{"formula": "SrMoSbO6", "sg": "P-31c", "case": "at 600 K", "xc": "r2SCAN+U", "50% quantile of the κL-weighted phonon frequency distribution [cm-1]": 57, "90% quantile of the κL-weighted phonon frequency distribution [cm-1]": 218}
{"formula": "monoclinic Pt3Ag5", "sg": "C2/m", "xc": "r2SCAN meta-GGA", "density of states at the Fermi energy including spin-orbit interaction [per eV per atom]": 0.54}